DFT results

cobalt bromide [P-3m1], 2D sheet, 1L by rVV10 => energy of cleavage 0.3 J/m^2
V₂WRh₉ [R-3m] by DFT-r2SCAN => second-order elastic constant C11 510 GPa, second-order elastic constant C12 181 GPa, second-order elastic constant C13 167 GPa, second-order elastic constant C33 553 GPa, second-order elastic constant C44 128 GPa, second-order elastic constant C14 -9.8 GPa
YAuAl3 [I4mm], (112) surface, ending in Al over YAl2 by DFT-r2SCAN => work function φ 4.2 eV
ScHf₂Pd₃ [P4/mmm] by DFT-r2SCAN => plasma frequency ωp 5.40 eV, root mean square (RMS) electron velocity on the Fermi surface 4.85 ×10⁵ m/s, interconnect figure of merit ρλ 8.77 ×10⁻¹⁶ Ω m², smallest principal plasma frequency 4.09 eV, largest principal value of ωp 5.95 eV, resistivity–mean free path product along the best axis 7.43 ×10⁻¹⁶ Ω m²
IrInS [Pmn21] by TASK => calculated band-gap energy 0.6 eV
calcium hafnate [R-3c] by DFT-r2SCAN => Hf quadrupolar coupling constant CQ (absolute value) 573 MHz, highest Hf NQR frequency 123 MHz, EFG tensor eigenvalue Vzz for O 1.48 ×10²¹ V/m², O quadrupolar asymmetry parameter ηQ 0.17, O quadrupolar coupling constant CQ (absolute value) 0.913 MHz, highest O NQR frequency 0.272 MHz
BiFeO(AsO₄) [P-1] by r2SCAN+U => E_above_hull 12 meV/atom, density ρ 6.43 g/cm3, ΔEf with SOC -1.484 eV atom⁻¹
Mn3Co4Pd [Amm2] by DFT-r2SCAN => density ρ 8.37 g/cm3, E_hull (compound itself excluded from the hull) 100 meV/atom, E_coh per atom 4.24 eV atom⁻¹, density of states at the Fermi energy 0.33 per eV per atom
CsCl-type LaCd by DFT-r2SCAN => avg. Bader vol. (La) 27.2 Å³, avg. Bader vol. (Cd) 33.5 Å³
FePd6Zn5 [C2/m] by DFT-PBEsol => bulk modulus K 171 GPa
Ir₂ZrSi [Cmcm] by DFT-r2SCAN => bulk modulus K 247 GPa
Rh₂PdSb [P4/mmm] by DFT-r2SCAN => partial DOS of Rh 4d states at EF per eV and Rh atom 1.17, partial DOS of Pd 4d states at EF per eV and Pd atom 0.74, partial DOS of Sb 5s states at EF per eV and Sb atom 0.008, partial DOS of Sb 5p states at EF per eV and Sb atom 0.024
LaSc₃Pt₂ [Pmc2₁] by DFT-r2SCAN => imaginary dielectric function ε2 (interband only) at 3 eV 8.3, imaginary dielectric function ε2 (interband only) at 5 eV 11
Ba₂Ge (100) surface [Pnma], Ba termination above Ba by DFT-r2SCAN => specific surface energy 0.6 J/m^2
Co₃Sn₂ [Pnma] by DFT-r2SCAN => ΔHf 0.1 eV atom⁻¹ [measured: Co3Sn2 (NiAs type, P63/mmc): formation enthalpy -56.4 kJ/mol (298 K)]
GaAl₃O₆ [P-1], V_O defect, Wyck. 2i, x/a = 0.12, y/b = 0.83, z/c = 0.67 by r2SCAN with HSE06 band edges (remark: further charges may be stable) => ZPL energy for electron capture by the +2 charge state 2.92 eV, reorganization energy for electron capture by the q = +2 defect 2.43 eV, average phonon energy for electron capture in charge state +2 26 meV, lower limit on the Huang–Rhys factor for electron capture by a center of charge +2 95.0, classical activation energy for non-radiative electron capture by a centre of charge +2 0.02 eV
Fr₂HfS₃ [Cmcm] by DFT-HSE06 => calculated lowest direct bandgap 2.99 eV, calculated band gap including spin-orbit coupling 2.98 eV, calculated smallest direct gap including spin–orbit coupling (SOC) 2.98 eV
Ca₃GaAlSi₂ [Imm2] by DFT-r2SCAN => second-order elastic constant C44 30.2 GPa, second-order elastic constant C55 42.6 GPa, second-order elastic constant C66 40.2 GPa
Zr₂TiSe₆ [C2/m] by r2SCAN+rVV10 => E_above_hull 16 meV/atom, E_coh per atom 5.14 eV atom⁻¹, density ρ 5.30 g/cm3
C₆H₇ClN₂O₂ [P-1] by r2SCAN+rVV10 shifted to the HSE06 gap => long-wavelength refractive index 1.77, high-frequency dielectric constant ε∞ 3.13, RI at 589 nm 1.83, optical anisotropy Δn in the long-wavelength limit 0.505, birefringence Δn at 589 nm 0.590, Abbe number Vd 17
InGa₇N₈ [Cm] by DFT-r2SCAN => frequency of the most intense IR-active phonon 514 cm-1, integrated IR intensity (strongest peak) 4838 km/mol, total intensity of the IR-active modes 14636 km/mol, largest ωLO among the polar modes 725 cm-1
Fm-3m ErAs(100) on P42/mnm TiO2(100) by r2SCAN+rVV10 (remark: this method failed a lab check: work of separation) => work of separation W_sep 0.67 J/m^2
Tb7FeI12 [R-3] by r2SCAN+rVV10 shifted to the HSE06 gap => long-wavelength refractive index 2.79, high-frequency dielectric constant ε∞ 7.80, RI at 589 nm 2.60, optical anisotropy Δn in the long-wavelength limit 0.274, birefringence Δn at 589 nm 0.283, E_onset (direct absorption, α = 1/μm) 0.59 eV
C₇H₈O₂S [P-1] by r2SCAN+rVV10 => second-order elastic constant C11 30.4 GPa, second-order elastic constant C12 6.3 GPa, second-order elastic constant C13 10.2 GPa, second-order elastic constant C22 19.1 GPa, second-order elastic constant C23 12.1 GPa, second-order elastic constant C33 23.4 GPa